Simulation summary

Task: estimate the r2SCAN meta-GGA result for Ba3 Cl4 Li2 O7 V2 [C2/m].
Answer: elastic stiffness C11 95.2 GPa, elastic stiffness C12 33.6 GPa, elastic stiffness C13 36.3 GPa, elastic stiffness C22 76.6 GPa, elastic stiffness C23 26.4 GPa and elastic stiffness C33 92.6 GPa